| compound | symmetry | case | method | remark | result |
|---|---|---|---|---|---|
| BaSi2O2N2 | Pbcn | - | r2SCAN+rVV10 | - | shear modulus 50 GPa; Young's modulus 131 GPa |
| tetragonal CrRu8 | I4/mmm | - | GAM | - | calculated band gap 0.00 eV |
| rhombohedral Sr2NI | R-3m | - | HSE06 | - | formation energy -1.17 eV/atom |
| triclinic Bi7Ta3O18 | P1 | self-localized hole | r²SCAN | - | trapping energy 0.54 eV; level above valence band 1.33 eV; distortion energy 0.79 eV |
| tetragonal Sr2TiO3F2 | P4/nmm | La substituting for Sr (La_Sr), 2c site at fractional coordinates (0.25, 0.25, 0.4), growth optimized for forming this defect | r2SCAN with HSE06 band edges | further charges may be stable | formation energy with Fermi level at valence band top (charge +1) -2.61 eV |
| rhombohedral Ba2CaSi2O6 | R-3m | - | r²SCAN | - | calculated least direct gap 4.31 eV |
| orthorhombic In4GaP4As | Imm2 | (100) slab, 4.1 Å thick film | PBEsol | - | surface electron affinity 4.01 eV |
| V3Mo2 | I4/mmm | - | PBEsol | - | resistivity times mean free path, ρλ (in the basal plane) 5.165 10⁻¹⁶ Ω m²; resistivity times mean free path, ρλ (along c) 7.017 10⁻¹⁶ Ω m²; Poisson's ratio (Hill average) 0.389; longitudinal speed of sound in a polycrystal 6.056 km/s; transverse speed of sound in a polycrystal 2.583 km/s; elastic Debye temperature 362.5 K |
| orthorhombic Ti3AlC | Cmcm | (010) slab, outermost layer a half-occupied layer of Al, subsurface 2 Ti | r²SCAN | - | surface energy 2.11 J/m2 |
| hexagonal YScGa6 | P-6m2 | - | r²SCAN | - | plasma frequency 4.60 eV; rms Fermi velocity 7.49 ×10⁵ m/s; resistivity times mean free path 18.3 ×10⁻¹⁶ Ω m²; lowest plasma frequency 3.70 eV; highest plasma frequency 6.02 eV; resistivity times mean free path along best axis 10.9 ×10⁻¹⁶ Ω m² |
| tetragonal KLi2AsSe4 | I-42m | As antisite on the Li site (As_Li) | r2SCAN+rVV10 with HSE06 band edges | further charges may be stable | transition level above valence band (+2/+1) 0.79 eV; transition level below conduction band (+2/+1) 1.01 eV; transition level above valence band (+1/0) 0.99 eV; transition level below conduction band (+1/0) 0.80 eV |
| Ta4FePt | P4/mcc | - | r2SCAN + spin-orbit coupling | - | orbital moments (spins along c, Ta) -0.011 μB; orbital moments (spins along a, Ta) -0.005 μB; orbital moments (spins along a, Fe) 0.050 μB; orbital moments (spins along a, Pt) 0.008 μB |
| Zn2FeRh3O8 | R-3m | - | r2SCAN+U | - | vibrational free energy (50 K) 70 meV/atom; vibrational free energy (100 K) 69 meV/atom; vibrational free energy (200 K) 61 meV/atom; vibrational free energy (298 K) 47 meV/atom; vibrational free energy (600 K) -33 meV/atom; vibrational free energy (1000 K) -193 meV/atom |
| rhombohedral EuSn2P2 | R-3m | - | r2SCAN+rVV10 | - | absorption of a small sphere in water (400 to 700 nm) 7.7 μm²/μm³; absorption of a small sphere in water (700 to 1350 nm) 3.4 μm²/μm³ |
| orthorhombic Na2ScBr5 | Cmcm | - | r2SCAN+rVV10 | - | energy above hull 79 meV/atom; cohesive energy 3.53 eV/atom; density 3.20 g/cm³ |
| hexagonal CaMg6Zn6 | P6/mmm | - | r²SCAN | - | states at the Fermi level 0.30 per eV per atom |
| monoclinic TlCa15YSi7O32 | Pm | - | PBE0 | - | formation energy -3.07 eV/atom |
| orthorhombic Zn2GaAl5 | Cmcm | - | r²SCAN | - | elastic constant (C11) 139 GPa; elastic constant (C12) 47.5 GPa; elastic constant (C13) 42.2 GPa; elastic constant (C22) 133 GPa; elastic constant (C23) 61.3 GPa; elastic constant (C33) 125 GPa |
| orthorhombic TlInMo2O8 | Pnma | - | r²SCAN | - | calculated least direct gap 4.20 eV; calculated band gap with spin-orbit coupling 4.06 eV |
| Fe5P6TeO24 | P1 | - | r2SCAN+U | - | shear modulus 40.4 GPa; Young's modulus 108 GPa; Poisson ratio 0.34; density 3.64 g/cm³; hydrostatic bulk modulus 110 GPa; universal anisotropy index 1.0 |
| cubic Ba2LuIrO6 | Fm-3m | - | r²SCAN | - | shear modulus 85.3 GPa; Young's modulus 217 GPa; Poisson ratio 0.27; density 8.62 g/cm³; hydrostatic bulk modulus 158 GPa; universal anisotropy index 0.26 |
| rhombohedral Ag3VSeS3 | R3m | - | r2SCAN+rVV10 and r2SCAN | - | strongest infrared line 396 cm-1; strongest infrared line's intensity 427 km/mol; total infrared intensity 590 km/mol; highest polar longitudinal frequency 407 cm-1 |
| monoclinic Cs4Np3Si4O17 | C2/m | - | r2SCAN+U | - | energy above hull 20 meV/atom; density 5.44 g/cm³ |
| monoclinic C12H28Cd3N30O2 | C2 | - | r2SCAN + spin-orbit coupling | - | valence spin splitting 0.00 meV; conduction spin splitting 0.00 meV |